Simulation summary

V₂FeNi₉ intermetallic in P4/mmm by r2SCAN + spin-orbit coupling → theoretical limit of the magnetic energy product (BH)_max 61 kJ/m³, spin-only saturation magnetization μ₀M_s 0.55 T